formula	space group	system	theory	electronic specific heat coefficient Cel/T [mJ/(mol K²)]
BaFePdP2	F222	on the lattice of BaFeNiP2	PBEsol+DMFT	17.620
NiTe₅	Cmmm	-	PBEsol+DMFT	7.758
NiO2F	C2221	-	PBEsol+DMFT	28.408
HfZrTi2Ni2Ru2	P-4m2	-	PBEsol+DMFT	22.960
Sc3TiAu4	P4/mmm	on the lattice of Sc3TiIr4	PBEsol+DMFT	18.016
TiNiCo2	P4/mmm	-	PBEsol+DMFT	25.216
CuRu₄	C2/m	-	PBEsol+DMFT	14.885
V₃Se₂Te₄	P6̄m2	-	PBEsol+DMFT	57.249
B19 TiAu martensite	-	at 2.5 GPa	PBEsol+DMFT	12.556
TiAl2Si	I4/mmm	-	PBEsol+DMFT	5.280
Ti₅Te(1 0 0) slab	Cmmm	6.0 Å film	PBEsol+DMFT	31.752
Co5AlCu	I4mm	-	PBEsol+DMFT	71.75
TaNbS4	P-3m1	1 + 1 superlattice	PBEsol+DMFT	9.714
TiAl₂	P6/mmm	-	PBEsol+DMFT	8.763
TiRhCoGe	R3m	-	PBEsol+DMFT	38.708
VMnAl2	F-43m	(110) surface, 12.4 Å film	PBEsol+DMFT	17.204